Computed values

r2SCAN predicts that Ba<sub>2</sub>TaNbO<sub>6</sub> (space group Fm-3m, cubic) has an electronic DOS at the Fermi energy of 0.29 per eV per atom. r2SCAN gives the 99Ru Mössbauer spectrum of Tb<sub>2</sub>Ru<sub>3</sub>Si<sub>5</sub> (space group Ibam, orthorhombic) a mean isomer shift δ with respect to metallic ruthenium of -0.27 mm/s. r2SCAN gives Ba<sub>4</sub>PbF<sub>10</sub> (space group I4/mmm, tetragonal) a m<sub>e</sub>* of 0.86 m₀. HSE06 gives CaAl<sub>2</sub>GaSi (space group I4mm, tetragonal) (at the lattice parameters of BaAl<sub>2</sub>GaSi) a lowest optical phonon frequency at Γ (imaginary shown as negative) of 94.70 1/cm. optB86b-vdW gives Ba<sub>2</sub>YZrO<sub>6</sub> (space group C2/m, monoclinic) (-1.2% (001) biaxial strain) an electronic density of states near the Fermi level (within about 0.2 eV) of 1.054 states/eV per atom. r2SCAN predicts that Gd3Ni6Ga2 (space group Im-3m) has a formation energy per atom of -0.48 eV/atom. HSE06 gives melilite-type La<sub>2</sub>Be<sub>2</sub>GeO<sub>7</sub> a calculated E<sub>g</sub>^dir of 5.95 eV. PBEsol predicts that InGa2AlN2As2 (space group Cm) has a B<sub>0</sub> of 102 GPa. r2SCAN predicts that Ag<sub>2</sub>AlF<sub>6</sub> (space group P2<sub>1</sub>/c, monoclinic) has a D<sub>calc</sub> of 4.69 g cm⁻³. r2SCAN predicts that ZrPd<sub>5</sub> (space group C2/m, monoclinic) has a mean atomic volume of 15.7 A^3/atom. r2SCAN predicts that Nb<sub>2</sub>V<sub>2</sub>Pt (space group P2/c, monoclinic) (2:2 superlattice) has a D<sub>calc</sub> of 10.34 g cm⁻³, an avg. NN distance r<sub>NN</sub> of 2.587 Å, a cell parameter a of 5.222 Å, a cell parameter along the b axis of 8.789 Å, a c of 7.777 Å and a conventional unit-cell parameter β of 119.7 degrees. revTPSS predicts that CaRh2P2 (space group I4/mmm) has a D<sub>calc</sub> of 6.66 g cm⁻³ and a total DOS at the Fermi energy of 0.65 per eV per atom. r2SCAN+U predicts that Tl2Ba2Ca3Cu4O12 (space group I4/mmm) has a mean atomic volume of 13.8 A^3/atom. r2SCAN+U predicts that Ba<sub>3</sub>U<sub>4</sub>O<sub>12</sub> (space group C2/m, monoclinic) has a m<sub>e</sub>* of 4.90 m₀. a fit to the RPA's screening (on r2SCAN's bands) predicts that NaGeTaO<sub>5</sub> (space group C2/c, monoclinic) has an inverse screening radius of 1.33 Å⁻¹. r2SCAN predicts that Zr<sub>2</sub>ZnAl<sub>2</sub> (space group C2/m, monoclinic) has a zirconium 4d occupation number per atom of 3.2, an occupied Zr 4d band center relative to the Fermi level of -1.54 eV, a zinc 3d occupation number per atom of 9.9, an occupied Zn 3d band center relative to the Fermi level of -7.54 eV, an aluminum 3p occupation number per atom of 2.6 and an occupied Al 3p band center relative to the Fermi level of -2.48 eV.